trigonal indium orthoarsenate [P3_121, No. 152] was studied in PBEsol, where its conventional cell volume (Z = 3) equals 271.2 Å³. CoNiP [P4/nmm] was studied in N12, where its conventional cell volume equals 64.12 Å³ and its number of atoms in the cell equals 6. Within optB86b-vdW, monoclinic niobium(IV) selenide [C2/m, No. 12] is found to have a conventional cell volume (6 atoms) of 129.8 Å³. Within r2SCAN, cubic iron zinc nitride Fe12ZnN4 [Im-3, No. 204] is found to have a conventional cell volume (34 atoms) of 370.3 Å³. orthorhombic ordered Mg0.25Hg0.5Zn0.25Te [Pmm2, No. 25] was studied in HSE06, where its conventional cell volume (8 atoms) equals 266.0 Å³. trigonal intermetallic Y3PdZn2 [P-3m1, No. 164] was studied in r²SCAN+SOC, where its conventional cell volume equals 132.9 Å³ and its number of formula units Z equals 1. Within r2SCAN, Y2CoCuO6 [R-3] is found to have a conventional cell volume (hexagonal axes, 30 atoms) of 317.0 Å³. MgSiN2 [P3m1] was studied in PBE, where its conventional cell volume (Z = 1) equals 44.97 Å³. Within r2SCAN, rhombohedral Ca2HgB2O6 [R-3m, No. 166] is found to have a conventional cell volume (hexagonal axes) of 409.0 Å³ and a number of formula units Z of 3. tetragonal lead tantalum oxide Pb2TaO4 [I4/mmm, No. 139] was studied in PBEsol, where its conventional cell volume (14 atoms) equals 210.0 Å³. Within r2SCAN, monoclinic gallium titanium oxide Ga2TiO5 [P2_1, No. 4] is found to have a conventional cell volume of 353.6 Å³ and a number of formula units Z of 4. tetragonal intermetallic Co2PdPt4 [I4mm, No. 107] was studied in EAM (force field), where its conventional cell volume (Z = 2) equals 193.2 Å³. zinc blende mercury(II) selenide was studied in LDA, where its conventional cell volume (8 atoms) equals 220.6 Å³. B1 lanthanum monoarsenide was studied in PBE+D3(BJ), where its conventional cell volume equals 229.9 Å³ and its number of formula units Z equals 4. Within PBEsol, tetragonal Ni4AgCuSnSb [I-4m2, No. 119] is found to have a conventional cell volume of 432.7 Å³ and a number of formula units Z of 4. Al2InP3 [P6322] was studied in PBEsol, where its conventional cell volume equals 211.3 Å³ and its number of atoms in the cell equals 12. trigonal lithium yttrium telluride LiYTe2 [P-3m1, No. 164] was studied in PBEsol, where its conventional cell volume equals 108.9 Å³ and its number of formula units Z equals 1. Ba2ZnF6 [Cmce] was studied in PBEsol, where its conventional cell volume equals 534.2 Å³, its number of formula units Z equals 4 and its volume per atom equals 14.84 Å³. rhombohedral InGaPSb [R3m, No. 160] was studied in HISS, where its conventional cell volume (hexagonal axes) equals 643.4 Å³ and its number of formula units Z equals 6. Within PBEsol, PbF2 [Fm-3m] is found to have a conventional cell volume (12 atoms) of 204.5 Å³. Within r2SCAN, CaIr2Sn [Cmcm] is found to have a conventional cell volume (Z = 4) of 316.8 Å³. Within SevenNet-l3i5 (machine-learned potential), tetragonal ordered Mg0.2Zn0.8O [I-4, No. 82] is found to have a conventional cell volume (20 atoms) of 247.2 Å³. orthorhombic intermetallic BaYPd2Al4 [Amm2, No. 38] was studied in PET-OMAD-S (machine-learned potential), where its conventional cell volume (16 atoms) equals 336.3 Å³. orthorhombic tantalum disilicide [Fddd, No. 70] was studied in PBE, where its conventional cell volume (Z = 8) equals 354.7 Å³ and its volume per atom equals 14.78 Å³. tetragonal titanium tantalum germanide TiTaGe [I4/mmm, No. 139] was studied in OFR2, where its conventional cell volume equals 201.7 Å³ and its number of atoms in the cell equals 12. SrAuSi [P63/mmc] was studied in HSE06, where its conventional cell volume (6 atoms) equals 148.3 Å³. monoclinic copper palladium fluoride CuPdF4 [C2/m, No. 12] was studied in r2SCAN, where its conventional cell volume (Z = 2) equals 153.1 Å³. trigonal Mg2SeTe [P3m1, No. 156] was studied in HSE06, where its conventional cell volume equals 119.2 Å³ and its number of formula units Z equals 1. Ag3Co3Sn2 [R3m] was studied in PBE, where its conventional cell volume (hexagonal axes, Z = 3) equals 380.9 Å³. Within r²SCAN+rVV10, monoclinic Rb2GeSe3 [C2/m, No. 12] is found to have a conventional cell volume of 805.0 Å³ and a number of formula units Z of 4. Within r2SCAN, orthorhombic scandium nickel phosphide ScNiP [Pnma, No. 62] is found to have a conventional cell volume (Z = 4) of 166.0 Å³. Within PBEsol+D3, monoclinic lithium aluminum disulfide [C2, No. 5] is found to have a conventional cell volume of 141.4 Å³ and a number of formula units Z of 2.